First-principles data

Formula; Symmetry; System; Method; Remark; Result
SrCaSi; Pnma, #62; (101)-oriented surface, SrSi-terminated, with Sr beneath; DFT (r2SCAN); -; surface energy per unit area 0.77 J/m^2
SrAg2GeSeS3; P1, #1; -; DFT (r2SCAN); signs depend on the cell's orientation; "d11 coefficient for second-harmonic generation 10.8 pm/V; d23 coefficient for second-harmonic generation -8.55 pm/V; d22 coefficient for second-harmonic generation 6.74 pm/V; d12 coefficient for second-harmonic generation -4.35 pm/V; d13 coefficient for second-harmonic generation -3.52 pm/V; d31 coefficient for second-harmonic generation 2.09 pm/V"
W2C (ditungsten carbide); Pbcn, #60; (010)-oriented surface, W2C-terminated, with W2C beneath; DFT (r2SCAN); -; surface energy per unit area 3.24 J/m^2
K4PbF6; R-3c, #167; -; DFT (r2SCAN); -; "per cent change in a-axis length for a unit-cell volume change of 1 per cent 0.41; Δc/c0 in percent at a ΔV/V0 of 1% 0.17"
Ho(OH)2Cl; P21/m, #11; at T = 300 K; r2SCAN+rVV10; -; "frequency ω at which the normalized cumulative κL reaches 50% 54 1/cm; frequency ω at which the normalized cumulative κL reaches 90% 158 1/cm"
Sr6Y2Al4O15; C2, #5; -; DFT (r2SCAN); without LO-TO splitting; highest optical phonon frequency at Γ 910 1/cm
junction between BaSn0.75Ti0.25O3 and LaGa0.25Sc0.75O3 grown on LaGa0.25Sc0.75O3(001); -; -; a dielectric-dependent hybrid + SOC; -; "barrier height for holes going from BaSn0.75Ti0.25O3 to LaGa0.25Sc0.75O3 -0.202 eV; calculated band gap Eg of BaSn0.75Ti0.25O3 4.642 eV; calculated band gap Eg of LaGa0.25Sc0.75O3 6.390 eV"
Mg2BN2Br; C2/c, #15; holes; HSE06 + SOC; -; "Seebeck coefficient at room temperature and a carrier concentration of 1e+18 cm⁻³ 658 μV K⁻¹; Seebeck coefficient at room temperature and a carrier concentration of 1e+19 cm⁻³ 461 μV K⁻¹; Seebeck coefficient at room temperature and a carrier concentration of 1e+20 cm⁻³ 267 μV K⁻¹; Seebeck coefficient at room temperature and a carrier concentration of 1e+21 cm⁻³ 101 μV K⁻¹"